## a-As–Se (31 at.% As and 69 at.% Se)
r2SCAN+rVV10 results
remark: a learned potential made the glass
harmonic heat capacity (100 K): 0.227 J/(g K)
harmonic heat capacity (150 K): 0.268 J/(g K)
harmonic heat capacity (200 K): 0.288 J/(g K)
harmonic heat capacity (250 K): 0.299 J/(g K)
harmonic heat capacity (300 K): 0.305 J/(g K)
harmonic heat capacity (400 K): 0.312 J/(g K)

## a-Sn–Si–S (10 at.% Sn, 5 at.% Si and 85 at.% S)
r2SCAN+rVV10 results
remark: a learned potential made the glass
harmonic heat capacity (100 K): 0.321 J/(g K)
harmonic heat capacity (150 K): 0.413 J/(g K)
harmonic heat capacity (200 K): 0.474 J/(g K)
harmonic heat capacity (250 K): 0.513 J/(g K)
harmonic heat capacity (300 K): 0.539 J/(g K)
harmonic heat capacity (400 K): 0.569 J/(g K)

## a-HfTiO (atomic ratio Hf:Ti:O = 16.7:16.7:66.7)
r2SCAN+rVV10 results
remark: a learned potential made the glass
harmonic heat capacity (100 K): 0.145 J/(g K)
harmonic heat capacity (150 K): 0.228 J/(g K)
harmonic heat capacity (200 K): 0.294 J/(g K)
harmonic heat capacity (250 K): 0.344 J/(g K)
harmonic heat capacity (300 K): 0.381 J/(g K)
harmonic heat capacity (400 K): 0.428 J/(g K)

## a-Ge–Te–Se (39 at.% Ge, 7 at.% Te and 54 at.% Se)
r2SCAN+rVV10 results
remark: a learned potential made the glass
harmonic heat capacity (100 K): 0.215 J/(g K)
harmonic heat capacity (150 K): 0.257 J/(g K)
harmonic heat capacity (200 K): 0.278 J/(g K)
harmonic heat capacity (250 K): 0.289 J/(g K)
harmonic heat capacity (300 K): 0.296 J/(g K)
harmonic heat capacity (400 K): 0.303 J/(g K)

## a-Ge–Te–Se–S (27 at.% Ge, 26 at.% Te, 26 at.% Se and 21 at.% S)
r2SCAN+rVV10 results
remark: a learned potential made the glass
harmonic heat capacity (500 K): 0.304 J/(g K)
harmonic heat capacity (600 K): 0.306 J/(g K)

## a-SiPBaO$_x$ (Si:P:Ba = 54:29:17)
r2SCAN+rVV10 results
remark: a learned potential made the glass
harmonic heat capacity (100 K): 0.242 J/(g K)
harmonic heat capacity (150 K): 0.352 J/(g K)
harmonic heat capacity (200 K): 0.443 J/(g K)
harmonic heat capacity (250 K): 0.519 J/(g K)
harmonic heat capacity (300 K): 0.583 J/(g K)
harmonic heat capacity (400 K): 0.680 J/(g K)

## amorphous silicon boron oxide (B/(Si+B) = 0.24)
r2SCAN+rVV10 results
remark: a learned potential made the glass
harmonic heat capacity (100 K): 0.271 J/(g K)
harmonic heat capacity (150 K): 0.421 J/(g K)
harmonic heat capacity (200 K): 0.550 J/(g K)
harmonic heat capacity (250 K): 0.661 J/(g K)
harmonic heat capacity (300 K): 0.757 J/(g K)
harmonic heat capacity (400 K): 0.906 J/(g K)

## a-Ge–Te–Se–S (44 at.% Ge, 22 at.% Te, 11 at.% Se and 23 at.% S)
r2SCAN+rVV10 results
remark: a learned potential made the glass
harmonic heat capacity (500 K): 0.320 J/(g K)
harmonic heat capacity (600 K): 0.323 J/(g K)

## amorphous Zr69Hf24Al7 oxynitride with 50% N
r2SCAN+rVV10 results
remark: a learned potential made the glass
harmonic heat capacity (100 K): 0.144 J/(g K)
harmonic heat capacity (150 K): 0.223 J/(g K)
harmonic heat capacity (200 K): 0.285 J/(g K)
harmonic heat capacity (250 K): 0.332 J/(g K)
harmonic heat capacity (300 K): 0.366 J/(g K)
harmonic heat capacity (400 K): 0.410 J/(g K)

## a-In–Ge–Sb–Se (16 at.% In, 25 at.% Ge, 11 at.% Sb and 48 at.% Se)
r2SCAN+rVV10 results
remark: a learned potential made the glass
harmonic heat capacity (500 K): 0.280 J/(g K)
harmonic heat capacity (600 K): 0.281 J/(g K)

## amorphous Si79H21 at 2.191 g/cm³
r2SCAN+rVV10 results
remark: a learned potential made the glass
harmonic heat capacity (500 K): 0.936 J/(g K)
harmonic heat capacity (600 K): 0.971 J/(g K)

## amorphous WO$_3$-doped TeO$_2$ (20 mol% WO$_3$)
r2SCAN+rVV10 results
remark: a learned potential made the glass
harmonic heat capacity (500 K): 0.410 J/(g K)
harmonic heat capacity (600 K): 0.423 J/(g K)

## amorphous FeCoB alloy (atomic ratio Fe:Co:B = 50:40:10)
DFT-r2SCAN results
remark: a learned potential made the glass; some cells are partly ordered
harmonic heat capacity (500 K): 0.454 J/(g K)
harmonic heat capacity (600 K): 0.460 J/(g K)

## a-Si$_{0.441}$B$_{0.103}$N$_{0.456}$:H (32 at.% H, 2.419 g/cm3)
r2SCAN+rVV10 results
remark: a learned potential made the glass
harmonic heat capacity (500 K): 1.21 J/(g K)
harmonic heat capacity (600 K): 1.32 J/(g K)

## a-LaHfZrO$_x$ (La:Hf:Zr = 39:33:28)
r2SCAN+rVV10 results
remark: a learned potential made the glass
harmonic heat capacity (100 K): 0.149 J/(g K)
harmonic heat capacity (150 K): 0.218 J/(g K)
harmonic heat capacity (200 K): 0.269 J/(g K)
harmonic heat capacity (250 K): 0.306 J/(g K)
harmonic heat capacity (300 K): 0.332 J/(g K)
harmonic heat capacity (400 K): 0.363 J/(g K)

## amorphous Ni66B15P11Si8
DFT-r2SCAN results
remark: a learned potential made the glass
harmonic heat capacity (100 K): 0.236 J/(g K)
harmonic heat capacity (150 K): 0.337 J/(g K)
harmonic heat capacity (200 K): 0.399 J/(g K)
harmonic heat capacity (250 K): 0.438 J/(g K)
harmonic heat capacity (300 K): 0.464 J/(g K)
harmonic heat capacity (400 K): 0.494 J/(g K)